compound, space group, case, method, result
B2AsP, #115, O substituting for As (OAs), hybrid DFT (HSE06), (+1/0) donor level above the valence band 0.47 eV; (+1/0) donor level below the conduction band 1.33 eV; (0/-1) acceptor level above the valence band 1.35 eV; (0/-1) acceptor level below the conduction band 0.46 eV
BaSbO2Cl, #63, vacancy on the Sb sublattice (VSb), hybrid DFT (HSE06), (-2/-3) triple acceptor level above the valence band 1.97 eV; (-2/-3) triple acceptor level below the conduction band 2.01 eV
diamond (C), -, S–Al defect pair (SC–AlC), DFT (r2SCAN), (+1/0) donor level above the valence band 3.41 eV; (0/-1) acceptor level above the valence band 3.95 eV
Y2Se3, Fddd, "F on Se's site, site 32h at 0.12 0.37 0.21", hybrid DFT (HSE06), (+1/0) donor level above the valence band 2.05 eV; (+1/0) donor level below the conduction band 0.03 eV